Computed values

MACE-MPA-0 (machine-learned potential) gives tetragonal AlBaInTe4 (P4/nbm) a bulk modulus B of 18 GPa.
r²SCAN gives orthorhombic AuIn2Mg (Cmcm) a bulk modulus B of 70 GPa.
MACE-MPA-0 (machine-learned potential) gives cubic GeV7 (Pm-3) a bulk modulus B of 138 GPa.
r²SCAN gives tetragonal Al17Pd8Si4 (I4_1/a) a bulk modulus B of 123 GPa.
r²SCAN+U predicts that NiCo(TeO3)2 (C2) has a bulk modulus B of 49 GPa.
r²SCAN+rVV10 predicts that tetragonal AgAlCdTe3 (I-42d) has a bulk modulus B of 47 GPa.
r²SCAN predicts that V2PtN (P63/mmc) has a bulk modulus B of 234 GPa.
r²SCAN+rVV10 predicts that La3Si2 (P4/mbm) has a bulk modulus B of 60 GPa.